First-principles data

[TPSS] Pb3 Si1 in No. 160: volume of the unit cell (hexagonal axes) = 440.5 Å³, number of formula units Z = 3
[MACE-MPA-0 (machine-learned potential)] Cu3 Pt1 in No. 187: volume of the unit cell = 52.76 Å³, number of formula units Z = 1